Simulation summary

CsRbP3 (Fmmm); r²SCAN+rVV10; electron density-of-states effective mass: 1.2 m_e; effective DOS N_c (T = 300 K): 3.3e+19 per cm³; splitting between the lowest and second-lowest conduction bands: 0.27 eV; effective hole mass: 0.84 m_e; m*_DOS,h: 0.86 m_e; VB effective density of states at 300 K: 2e+19 per cm³
orthorhombic PtY2Zn (Amm2); DFT (r2SCAN); imaginary part of the dielectric constant due to interband transitions at 3 eV: 6.6; imaginary part of the dielectric constant due to interband transitions at 5 eV: 6.9
trigonal Li14Mn2O9 (P-3), +3% biaxial strain in the (0001) plane; hybrid DFT (HSE06); (0001) out-of-plane strain: -2.118 %
CaBi2O5 (P21/c); DFT (r2SCAN); enthalpy of formation: -1.56 eV/atom